formula	space group	theory	result
Br6 K2 Ta1	Fm-3m	r2SCAN	volume per atom 32.0 Å^3/atom
BiAuSnTe3	P21/m	HSE06	calculated energy gap 0.88 eV
Al1 Sr1	Pm-3m	MACE-MPA-0 (machine-learned potential)	volume per atom 30.4 Å^3/atom
O-terminated diamond(100)–CaAu5 interface	-	r2SCAN	interfacial energy γ -1.44 J m⁻²
TiFeTe	F-43m	BLYP	volume per atom 17.9 Å^3/atom
Hf2 Sc1 Sn2	P4/mbm	r2SCAN	modulus of the hafnium nuclear quadrupole coupling e²Qq/h 552 MHz; highest zero-field quadrupole resonance frequency of the Hf nuclei 118 MHz; electric field gradient (EFG) Vzz at tin nuclei 8.29 ×10²¹ V/m²; Sn quadrupolar asymmetry parameter ηQ 0.15
Cs1 I4 Li2 Rb1	Imm2	r2SCAN	one-third of the trace of the high-frequency dielectric tensor 2.918; n∞ (orientational average) 1.708
Br2 H2 O2 Pb1 Sr1	Cm	PBEsol+D3(BJ)	hole effective mass mh* harmonically averaged over directions 1.780 m0